cubic Cs3CoH6 (space group Fm-3m, #225)
functional: DFT-r2SCAN
unit cell volume (40 atoms): 711.9 Å³
volume per atom: 17.80 Å³

orthorhombic CGe3Si6 (space group Imm2, #44)
functional: DFT-PBEsol
unit cell volume (20 atoms): 375.2 Å³

tetragonal Er12V2In3 (space group I4/mmm, #139)
functional: DFT-PBE
unit cell volume: 928.5 Å³
number of formula units Z: 2

α-GeS
functional: rev-vdW-DF2
unit cell volume: 166.5 Å³
number of atoms in the cell: 8
volume per atom: 20.82 Å³

InBAl2P4 (space group Pmm2)
functional: DFT-PBEsol
unit cell volume (Z = 1): 151.2 Å³

hexagonal In2GaAlSe6 (space group P-6m2, #187)
functional: DFT-PBEsol
unit cell volume: 242.9 Å³
number of atoms in the cell: 10

rhombohedral BaPbScNbO6 (space group R3, #146)
functional: SevenNet-0 (machine-learned potential)
unit cell volume (hexagonal axes): 429.4 Å³
number of atoms in the cell: 30

Ti4N (space group Pm-3m)
functional: DFT-PBEsol
unit cell volume (Z = 1): 69.95 Å³

tetragonal Tl2PbGeSe4 (space group I-42m, #121)
functional: r²SCANh
unit cell volume: 470.2 Å³
number of atoms in the cell: 16
volume per atom: 29.39 Å³

orthorhombic Zn2(NH2)F3 (space group P222_1, #17)
functional: HSEsol
unit cell volume: 202.6 Å³
number of formula units Z: 2
volume per atom: 12.66 Å³

tetragonal CoTeO4 (space group I4_1md, #109)
functional: r²SCAN+U
unit cell volume: 267.6 Å³
number of formula units Z: 4

orthorhombic TiO2 (space group Pnma, #62)
functional: DFT-PBE
unit cell volume: 204.7 Å³
number of formula units Z: 4

quartz-type GeO2
functional: DFT-PBE
unit cell volume: 129.3 Å³
number of formula units Z: 3

hexagonal CoCu (space group P-6m2, #187)
functional: DFT-PBE
unit cell volume: 22.94 Å³
number of formula units Z: 1

monoclinic Tl2SnS3 (space group C2/m, #12)
functional: vdW-DF2
unit cell volume: 752.6 Å³
number of formula units Z: 4

tetragonal PrCuAl3 (space group I4mm, #107)
functional: DFT-r2SCAN
unit cell volume (10 atoms): 190.8 Å³